1. Al5 Au1 Ti6 in No. 10: DFT (r2SCAN) plasma frequency 2.34 eV, rms Fermi velocity ⟨v_F²⟩^(1/2) 2.43 ×10⁵ m/s, figure of merit ρ0λ 24.4 ×10⁻¹⁶ Ω m², lowest Drude plasma frequency 2.13 eV, highest plasma frequency ωp in any direction 2.60 eV, resistivity × MFP along the best axis 21.1 ×10⁻¹⁶ Ω m²
2. Cd1 Np4 O12 in No. 2: DFT (r2SCAN) electron DOS effective mass 3.7 m0, effective DOS Nc (T = 300 K) 1.8e+20 cm^-3, energy separation to the next conduction band of the same spin 0.02 eV, energy of the opposite-spin conduction band minimum above the CBM 0.06 eV, effective hole mass 15 m0, hole DOS effective mass 8.8 m0